| Compound | Space group | Method | Result |
|---|---|---|---|
| orthorhombic LaFeH₅ | Immm | DFT-PBE | cell volume (14 atoms) 125.3 Å³ |
| V5MoRu2C2N2 | C2 | SevenNet-l3i5 (machine-learned potential) | cell volume 269.0 Å³; number of formula units Z 2 |